First-principles data

rhombohedral YCu$_{3}$InTc$_{3}$O$_{12}$ in R$\bar{3}$
functional: r2SCAN+U
largest atomic moment: 1.60 μB
magnetisation: 0.32 T
lead of parallel spins over the best other order: -153 meV per magnetic atom

orthorhombic NbMnP in Pnma
functional: r2SCAN meta-GGA
log moment slope with log volume: 2.12
hydrostatic bulk modulus: 181 GPa

PtCdAg2 in P-6m2
functional: r2SCAN+SOC
remark: doubtful: it includes the strain energy of another functional's geometry
formation energy: -0.01 eV per atom

cubic beryllia (BeO) in Pa$\bar{3}$
functional: r2SCAN meta-GGA
net magnetic moment: 0.00 μB per atom